| Compound | Symmetry | System | Method | Remark | Result |
|---|---|---|---|---|---|
| orthorhombic ZrRuZn2 | Pmmn, orthorhombic | - | r²SCAN | - | mean Bader charge on zirconium atoms 1.51 e; mean Bader charge on ruthenium atoms -1.13 e; mean Bader charge on zinc atoms -0.19 e |
| Co3Si | Fm-3m | - | HSE06 | - | DOS near EF (about ±0.2 eV) 0.374 states/eV per atom; spin polarisation of the electronic states near the Fermi level -34.01 %; highest spin moment of any atom 1.991 Bohr magnetons |
| trigonal KHgSbBr6 | P312, trigonal | - | r2SCAN+rVV10 | - | effective hole mass parallel to the ab plane 5.7 mₑ; mh* (∥ c) 1.8 mₑ |
| Ta8Nb | I4/mmm | - | r²SCAN | metallic, and in good metals electrons carry most of the heat | B/G 3.20; longitudinal speed of sound 4.24 km s⁻¹; shear wave velocity 1.99 km s⁻¹; average sound velocity 2.24 km s⁻¹; θ_Debye 255 K; κL,min 0.67 W/m-K |
| baddeleyite (zirconium dioxide) | - | complex of Zr-site Sc and O-site C | r²SCAN | C_O(+6) may not be converged | binding energy Eb (> 0 is attractive) for C(O) (q = +6) + Sc(Zr) (q = -1) ⇌ (C(O)-Sc(Zr)) (q = +5) 1.72 eV |
| orthorhombic Ta2S | Pbcm, orthorhombic | - | r²SCAN | without LO-TO splitting | highest Γ-point phonon frequency 392 1/cm |
| rhombohedral NaV3Cl8 | R-3m, rhombohedral | - | r2SCAN+U+rVV10 | - | calculated insulating-spin bandgap 5.04 eV |
| orthorhombic La2CoCuAu | Cmcm, orthorhombic | - | r2SCAN + SOC | - | orbital contribution to the Co magnetic moment with spins oriented along the c axis 0.067 Bohr magnetons; m_orb(Co) for M ∥ b 0.063 Bohr magnetons |
| tetragonal Rh3Sn | I4/mmm, tetragonal | -1% (100) biaxial strain | SevenNet-l3i5 (machine-learned potential) | without LO-TO splitting | highest Γ-point phonon frequency 186 1/cm |
| monoclinic V2O3(OH)2 | C2/m, monoclinic | - | r2SCAN+U+rVV10 | - | average spin moment per V atom including induced moments 1 Bohr magnetons |
| tetragonal Mo4Nb | I4/m, tetragonal | - | r²SCAN | - | calculated density 9.831 g/cm³; avg. NN distance rNN 2.741 Å; lattice parameter a 7.114 Å; lattice constant c 3.182 Å; average of the 8 shortest interatomic distances from the Nb site 2.773 Å |
| monoclinic Cs3AlGe2O7 | C2/c, monoclinic | - | r²SCAN | - | electron Fröhlich parameter αe 3.37; polaronic binding energy of a conduction electron 116 meV; conduction-band polaron mass 0.88 mₑ; average ħω_LO 33 meV |
| monoclinic FeAuBr5 | C2/c, monoclinic | - | r2SCAN+U+rVV10 | - | nearest-neighbour bond length d(Fe–Br) 2.29 Å; nearest-neighbour bond length d(Au–Br) 2.48 Å |
| rhombohedral Ni3Sn4 | R-3m, rhombohedral | - | r²SCAN | - | ωp 6.2 eV; vF,rms 0.87 ×10⁶ m/s; logarithmic average phonon frequency ω_log 14 meV; coupling-weighted RMS phonon energy 16 meV; electron-phonon coupling constant λ times mean square phonon energy 63 meV²; phonon energy ħω where cumulative λ(ω) reaches λ/2 14 meV |
| monoclinic Nb3WSe8 | Cm, monoclinic | 2D form, number of layers: 1 | rVV10 | - | cleaving energy 0.48 J/m^2 |
| trigonal Nb3SeI3Br3Cl | P3m1, trigonal | - | r2SCAN+rVV10 shifted to the HSE06 gap | - | calculated onset–gap separation (E_onset − E_gap) 0.00 eV; lowest photon energy with direct absorption coefficient α_dir ≥ 10 μm⁻¹ 1.71 eV; linear absorption coefficient (direct transitions, 589 nm) 14 per μm; ideal solar cell efficiency η (thickness L = 0.5 μm, direct absorption) 32.1 % |
| La2Rh3AuSn4 | P-4m2 | - | r²SCAN | - | unscreened free-carrier plasma energy ħω_p 4.14 eV; minimum unscreened ħω_p over polarizations 2.89 eV; position of the lowest plasmon resonance 13.35 eV; localised surface plasmon Q factor (−ε1/ε2) for 633 nm light 0.10; opaque-surface solar absorptance α_sol 42 %; visible transmittance T_vis at a film thickness of 10 nm 36 % |
| Pt(001)/ZrSiO4(100) (zircon structure) interface | - | - | r2SCAN+rVV10 | - | equilibrium interface separation deq 1.88 Å |
| rhombohedral Mg2Cd3S5 | R3m, rhombohedral | at 0.5 GPa | DD-r2SCANH | - | calculated E_gap 3.44 eV |
| Ag4Ga | I4/m | - | r²SCAN | - | elastic constant C11 117 GPa; elastic constant C12 82.5 GPa; elastic constant C13 94.9 GPa; elastic constant C33 108 GPa; elastic constant C44 39.4 GPa; elastic constant C66 26.5 GPa |
| tetragonal Na5Nd4Si4O16F | I-4, tetragonal | Si-site Al, growth conditions most conducive to defect formation | r2SCAN with HSE06 band edges | - | defect formation energy at the valence band maximum (q = 0) 1.90 eV; defect formation energy at the valence band maximum (q = -1) 3.23 eV |
| monoclinic Zr3S3Se2Te | Cm, monoclinic | - | HSE06+D3 | - | calculated minimum direct energy gap 0.763 eV |
| rhombohedral GeSb2Se4 | R3m, rhombohedral | - | r2SCAN+rVV10 | - | calculated hydrostatic deformation potential of the lowest direct gap (dE/d ln V) 0.05 eV; bulk modulus 31.5 GPa |
| monoclinic Ba2CeCu2S5 | C2/m, monoclinic | - | r2SCAN shifted to the HSE06 gap | - | refractive index in the long-wavelength limit 2.62; clamped-ion dielectric permittivity ε(∞) 6.87; index of refraction at 589 nm 3.00; birefringence Δn at long wavelengths 0.392; optical birefringence at 589 nm 0.634; lowest photon energy with direct absorption coefficient α_dir ≥ 1 μm⁻¹ 1.57 eV |